When a tetragonal La7GaBi2N2(0 0 1) slab in I4/mmm, #139 (terminated by La over Bi) is calculated with r2SCAN+rVV10, the γ_surf is 0.53 J/m^2.

When a B20 FeGe(2 1 0) slab is calculated with r2SCAN meta-GGA, the γ_surf is 1.22 J/m^2.

We ran r2SCAN meta-GGA on the (102) surface of chalcopyrite CuGaS2 in I-42d (ending in CuGaS2 over CuGaS2) and found that its γ_surf is 0.62 J/m^2.

We ran r2SCAN meta-GGA on the (100) surface of RhSn2 in I4/mcm (ending in Sn over Rh) and found that its γ_surf is 0.90 J/m^2.

When a hexagonal CsK2(0001) slab in P63/mmc, #194 (terminated by half a plane of K over Cs) is calculated with r2SCAN meta-GGA, the γ_surf is 0.11 J/m^2.

When a triclinic NaEu(C2O4)(SO3)·3H2O(0 1 -1) slab in P-1, #2 (terminated by half a plane of H over H) is calculated with r2SCAN+rVV10, the γ_surf is 0.44 J/m^2.

We ran r2SCAN+rVV10 on a rhombohedral K2Hg3Sn2(11-20) slab in R-3m, #166 and found that its γ_surf is 0.29 J/m^2.

When the (001) surface of SrLuCuS3 in Cmcm is calculated with r2SCAN meta-GGA, the γ_surf is 0.74 J/m^2.

We ran r2SCAN meta-GGA on a monoclinic Al2TeS2(1 1 0) slab in Cc, #9 (remark: may be polar) and found that its γ_surf is 0.31 J/m^2.

When the (001) surface of SrCaHf2O6 in P42/nmc is calculated with r2SCAN+rVV10, the γ_surf is 1.60 J/m^2.

When a rhombohedral ordered Cd0.5Zn0.5S(01-12) slab in R32, #155 is calculated with r2SCAN+rVV10, the γ_surf is 0.36 J/m^2.

We ran r2SCAN meta-GGA on the (1 1 0) surface plane of monoclinic CaNb2O(P4O13)(P2O7) in C2/m, #12 (terminated by 2 O (out of 3 O) over O (out of 3 O) and 2 P) and found that its γ_surf is 0.71 J/m^2.

When a monoclinic Li2In4AlAs3Se4(1 0 -1) slab in C2, #5 is calculated with r2SCAN+rVV10, the γ_surf is 0.75 J/m^2.

When a monoclinic Zr4NiS8(1 0 0) slab in C2/m, #12 (d_slab = 12.5 Å) is calculated with PET-OMat-S (machine-learned potential), the γ_surf is 1.21 J/m^2.

When the (001) surface of OsGa2 in Fddd (6.5 Å film) is calculated with DFT (PBEsol), the γ_surf is 2.03 J/m^2.

When a rhombohedral SrNi2(AsO4)2(0001) slab in R-3, #148 (terminated by half a plane of Sr over O) is calculated with r2SCAN+U, the γ_surf is 0.50 J/m^2.

When a cubic CsNbN2(3 3 1) slab in Fd-3m, #227 is calculated with r2SCAN meta-GGA (remark: may be polar), the γ_surf is 1.33 J/m^2.

When a monoclinic LiCu7Ga8O16(2 0 -1) slab in C2/m, #12 is calculated with r2SCAN meta-GGA, the γ_surf is 0.84 J/m^2.

We ran r2SCAN meta-GGA on a triclinic Ag8Al6RhHfF32(1 0 1) slab in P-1, #2 (remark: may be polar) and found that its γ_surf is 0.51 J/m^2.

We ran r2SCAN meta-GGA on a hexagonal Pt2Bi3(10-10) slab in P63/mmc, #194 and found that its γ_surf is 0.51 J/m^2.

We ran r2SCAN meta-GGA on a monoclinic SrY2RhO6(0 1 0) slab in P21/c, #14 (terminated by O over O, O and Y) and found that its γ_surf is 1.10 J/m^2.

We ran r2SCAN meta-GGA on the (001) surface of Cu2CdSiTeS3 in Cm and found that its γ_surf is 0.31 J/m^2.

When the (001) surface of Cu2MgGeTe4 in I-42m is calculated with r2SCAN meta-GGA (remark: may be polar), the γ_surf is 0.77 J/m^2.

We ran r2SCAN meta-GGA on the (010) surface of LaCo2Zn5 in Immm (10.8 Å film) and found that its γ_surf is 1.29 J/m^2.

When a tetragonal Na2LaInPb4(1 0 3) slab in I4/mmm, #139 is calculated with r2SCAN+rVV10, the γ_surf is 0.62 J/m^2.

We ran r2SCAN+rVV10 on the (101) surface of InSe in Pnnm and found that its γ_surf is 0.48 J/m^2.

When an orthorhombic Cs2Te2(1 0 0) slab in Pbam, #55 (terminated by Cs over Te) is calculated with r2SCAN+rVV10, the γ_surf is 0.32 J/m^2.

When a cubic Ir3Sn7(1 0 0) slab in Im-3m, #229 (terminated by half a plane of Sn over IrSn4) is calculated with r2SCAN meta-GGA, the γ_surf is 0.86 J/m^2.

We ran r2SCAN meta-GGA on a tetragonal ZrGa2(0 0 1) slab in I41/amd, #141 and found that its γ_surf is 1.24 J/m^2.

When the (100) surface of MgNiSn2 in Cmmm (9.2 Å film) is calculated with MACE-MPA-0 (machine-learned potential), the γ_surf is 0.67 J/m^2.

We ran r2SCAN meta-GGA on a B20 RuSi(2 1 1) slab (remark: may be polar) and found that its γ_surf is 2.51 J/m^2.

We ran r2SCAN meta-GGA on an orthorhombic DyFe2SiC(1 0 0) slab in Cmcm, #63 (terminated by DyFe2SiC over DyFe2SiC) and found that its γ_surf is 2.26 J/m^2.